Calculated properties

Q: What does r2SCAN meta-GGA give for the hexagonal AlBBaF2O3 (10-10) surface [P-62c, no. 190] (terminated by half a layer of Ba, with O beneath, from the bulk band edges)?
A: The surface electron affinity is -0.97 eV.

Task: estimate the HSE06 hybrid DFT result for the monoclinic CCsN5 (011) surface [P2_1/c, no. 14] (N-terminated, with CsN beneath, from the bulk band edges).
Answer: surface electron affinity 3.15 eV

Q: What does r2SCAN+rVV10 give for the trigonal Ga2Mn2S5 (0001) surface [P-3m1, no. 164] (S-terminated, with Ga beneath, from the bulk band edges)?
A: The surface electron affinity is 3.89 eV.

Task: estimate the HSE06+D3 result for a sheet of trigonal ordered In0.5Ga0.5Se0.5Te0.5 [P3m1, no. 156] (3L) (remark: doubtful).
Answer: surface electron affinity 5.09 eV

Task: estimate the r2SCAN+U result for the tetragonal CsF4Mn (110) surface [P4/n, no. 85] (F-terminated, with F and CsMn beneath, from the bulk band edges).
Answer: surface electron affinity 4.40 eV

Task: estimate the HSE06 hybrid DFT result for the huntite-type B4Fe3O12Sm (10-11) surface (O-terminated, with O and B beneath, from the bulk band edges) (remark: 4f levels left out).
Answer: surface electron affinity 4.13 eV

Task: estimate the HSE06 hybrid DFT result for the (100) surface of BiRhO3 [Pnma] (ending in 2 O over Bi, from the bulk band edges).
Answer: surface electron affinity 3.93 eV

Q: What does r2SCAN meta-GGA give for the (110) surface of Be2SnSiP4 [I-4] (ending in BeSnP2 over P, from the bulk band edges)?
A: The surface electron affinity is 4.22 eV.

Task: estimate the HSE06 hybrid DFT result for the (110) surface of Cu2ZnSiSe2S2 [C2] (ending in half a plane of Zn over S, from the bulk band edges).
Answer: surface electron affinity 3.77 eV

Q: What does HSE06 hybrid DFT give for the tetragonal Cu4Se4Ti (101) surface [I-42m, no. 121] (terminated by half a layer of Cu, with Se, Cu, Se and CuTi beneath, from the bulk band edges)?
A: The surface electron affinity is 3.22 eV.

Task: estimate the HSE06 hybrid DFT result for the monoclinic InNaO8W2 (110) surface [P2/c, no. 13] (terminated by half a layer of O, with half a layer of O, WO, In, half a layer of O and 2 O beneath, from the bulk band edges).
Answer: surface electron affinity 4.20 eV

Task: estimate the HSE06 hybrid DFT result for the 24R-CSi (11-20) surface [R3m, no. 160] (CSi-terminated, with CSi beneath, from the bulk band edges).
Answer: surface electron affinity 3.90 eV
Measurements on CSi (phase not stated) find a surface electron affinity of 4 eV.

Task: estimate the HSE06 hybrid DFT result for the orthorhombic InPoRb (001) surface [Cmcm, no. 63] (5.5 Å thick film).
Answer: surface electron affinity 2.26 eV

Q: What does DFT-LDA give for the orthorhombic C3GeSi4 (110) surface [Pmc2_1, no. 26] (8.6 Å thick film)?
A: The surface electron affinity is 4.43 eV.

Q: What does r2SCAN meta-GGA give for the (01-12) surface of Bi2(SO4)3 [R-3] (ending in O over O, O, O and 2 S, from the bulk band edges)?
A: The surface electron affinity is 2.90 eV.

Q: What does r2SCAN+U give for the monoclinic GeMnNa2O4 (011) surface [Pc, no. 7] (terminated by half a layer of Na, with Na and O beneath, from the bulk band edges)?
A: The surface electron affinity is 1.74 eV.

Task: estimate the HSE06 hybrid DFT result for the (11-20) surface of Mg8ZnN6 [P63/mcm] (ending in Mg6N3 over Mg4Zn2N6, from the bulk band edges).
Answer: surface electron affinity 2.31 eV

Q: What does r2SCAN meta-GGA give for the tetragonal HfN2Zn (101) surface [I4_1/amd, no. 141] (ZnN-terminated, with HfN beneath, from the bulk band edges)?
A: The surface electron affinity is 3.29 eV.

Q: What does DFT (PBEsol) give for the (100) surface of CdZnSSe [Pmn21] (14.2 Å film)?
A: The surface electron affinity is 4.23 eV.

Task: estimate the r2SCAN+rVV10 result for the triclinic S11Ta2Tl4 (001) surface [P-1, no. 2] (Tl-terminated, with S beneath, from the bulk band edges).
Answer: surface electron affinity 3.63 eV

Q: What does r2SCAN+U+rVV10 give for the hexagonal Br3NiRb (21-30) surface [P6_3/mmc, no. 194] (terminated by half a layer of Br, with Br (out of RbBr), Rb (out of RbBr), half a layer of Br, 2 Ni, 2 Br, RbBr, RbBr, 2 Br and 2 Ni beneath, from the bulk band edges)?
A: The surface electron affinity is 3.95 eV.

Q: What does r2SCAN+rVV10 give for the monoclinic Ba2Se2SiTe2 (011) surface [P2_1/m, no. 11] (BaTe-terminated, with Se beneath, from the bulk band edges)?
A: The surface electron affinity is 2.63 eV.

Q: What does HSE06 hybrid DFT give for the (101) surface of LaZn2PN4 [I-42m] (ending in half a plane of La over N, from the bulk band edges)?
A: The surface electron affinity is 0.12 eV.

Task: estimate the HSE06 hybrid DFT result for the (011) surface of La3Gd5O12 [I212121] (ending in O over GdO2 and 2 La, from the bulk band edges).
Answer: surface electron affinity 0.08 eV

Task: estimate the HSE03 result for a sheet of NpO2F2 (two layers, parallel, O over O).
Answer: electron affinity 6.22 eV

Q: What does HSE12 give for a neutral O vacancy defect (site 2 of 3) in a sheet of CuGeO3 (30 atoms/cell) (remark: not the ground state; doubtful)?
A: The electron affinity is 4.87 eV.

Q: What does HSE06 hybrid DFT give for the (111) surface of rock-salt CrN [Fm-3m] (ending in half a plane of Cr over N, from the bulk band edges)?
A: The surface electron affinity is 2.63 eV.

Task: estimate the HSE06 hybrid DFT result for the rhombohedral MnPSe3 (10-11) surface [R-3, no. 148] (Se-terminated, with Mn, Se, Se and P beneath, from the bulk band edges).
Answer: surface electron affinity 3.31 eV

Q: What does HSE06 hybrid DFT give for the (001) surface of BaMgF4 [Cmcm] (ending in half a plane of F over BaMgF, from the bulk band edges)?
A: The surface electron affinity is 0.30 eV.

Task: estimate the HSE06 hybrid DFT result for a neutral Si vacancy defect (next to 4 Si) in a sheet of SeSi2 (24 atoms/cell) (remark: doubtful).
Answer: electron affinity 4.62 eV

Task: estimate the r2SCAN meta-GGA result for the monoclinic Ag2S3Si (100) surface [P2_1/c, no. 14] (Ag-terminated, with S beneath, from the bulk band edges).
Answer: surface electron affinity 3.82 eV

Task: estimate the HSE06 hybrid DFT result for the cubic Cu7LaO12 (100) surface [Im-3, no. 204] (terminated by half a layer of O, with 2 O and 4 Cu beneath, from the bulk band edges).
Answer: surface electron affinity 5.31 eV